Computed values

r2SCAN+rVV10 predicts that orthorhombic Pb1 S4 Sr3 [Pmmm] has a formation energy relative to the convex hull of 8 meV atom⁻¹, a cohesive energy (E_coh) of 4.69 eV/atom, a theoretical density of 4.60 g/cm^3 and an E_form (SOC) of -2.003 eV/atom.
r2SCAN+rVV10 gives trigonal Br7 Pu3 Te1 [P3m1] a formation energy relative to the convex hull of 79 meV atom⁻¹, a cohesive energy (E_coh) of 3.96 eV/atom, a theoretical density of 5.76 g/cm^3 and an E_form (SOC) of -1.748 eV/atom.
DFT-r2SCAN gives rhombohedral At1 F2 K1 [R-3m] a formation energy relative to the convex hull of 98 meV atom⁻¹, a theoretical density of 4.44 g/cm^3 and an E_form (SOC) of -2.045 eV/atom.
DFT-r2SCAN gives monoclinic Ba2 Ce1 O6 Ti1 [C2/m] a formation energy relative to the convex hull of 12 meV atom⁻¹, a cohesive energy (E_coh) of 6.38 eV/atom and a theoretical density of 6.23 g/cm^3.
DFT-r2SCAN gives monoclinic Mn1 S2 Sc2 Se2 [Cm] a formation energy relative to the convex hull of 32 meV atom⁻¹, a cohesive energy (E_coh) of 4.94 eV/atom and a theoretical density of 4.03 g/cm^3.
r2SCAN+rVV10 predicts that monoclinic Ag1 Au1 Cs4 I2 [P2/m] has a formation energy relative to the convex hull of 119 meV atom⁻¹, a cohesive energy (E_coh) of 2.49 eV/atom, a theoretical density of 4.30 g/cm^3 and an E_form (SOC) of -0.843 eV/atom.
DFT-r2SCAN gives triclinic Ag1 Bi1 O5 V1 [P-1] a formation energy relative to the convex hull of 56 meV atom⁻¹, a cohesive energy (E_coh) of 4.57 eV/atom, a theoretical density of 6.40 g/cm^3 and an E_form (SOC) of -1.514 eV/atom.
DFT-r2SCAN gives MgNb2Co3Sb3 [Cc] a formation energy relative to the convex hull of 0.0 meV atom⁻¹, a cohesive energy (E_coh) of 4.45 eV/atom, a theoretical density of 7.95 g/cm^3 and an E_form (SOC) of -0.404 eV/atom.